Simulation summary

Within r2SCAN0, tetragonal NaBH4 [P42/nmc, tetragonal] (remark: in the model cell's axes, which needn't be the real crystal's) is found to have an elastic constant C11 of 44.8 GPa, an elastic constant C12 of 7.6 GPa, an elastic constant C13 of 12.0 GPa, an elastic constant C33 of 49.8 GPa, an elastic constant C44 of 9.9 GPa and an elastic constant C66 of 8.8 GPa.

V8N [Fm-3m, cubic] was studied in MACE-MPA-0 (machine-learned potential) (remark: doubtful: the cell is unstable against strain in DFT), where its elastic constant C11 equals 19.62 GPa, its elastic constant C12 equals 198.1 GPa and its elastic constant C44 equals 4.39 GPa.

ZnSr3Hg4O8 [R-3m, rhombohedral] was studied in MACE-MPA-0+D3(BJ) (machine-learned potential), where its elastic constant C11 equals 74.92 GPa, its elastic constant C12 equals 34.73 GPa, its elastic constant C13 equals 50.80 GPa, its elastic constant C33 equals 203.0 GPa, its elastic constant C44 equals -0.78 GPa and its highest zone-centre vibration of the computed cell equals 667.0 cm⁻¹.

Eu [Im-3m] was studied in r2SCAN+D4 (remark: in the listed cell's axes, as a mean over any domains of the calculated Cmme structure), where its elastic constant C11 equals 21.9 GPa, its elastic constant C12 equals 12.4 GPa, its elastic constant C13 equals 12.4 GPa, its elastic constant C33 equals 21.9 GPa, its elastic constant C44 equals 16.9 GPa and its elastic constant C66 equals 16.9 GPa.

Ni2CrHg5O8 [P4/mmm, tetragonal] was studied in SevenNet-0 (machine-learned potential) (remark: doubtful: the cell is unstable against strain in DFT), where its elastic constant C11 equals 215.5 GPa, its elastic constant C12 equals 151.9 GPa, its elastic constant C13 equals 106.6 GPa, its elastic constant C33 equals 97.85 GPa and its elastic constant C44 equals -12.55 GPa.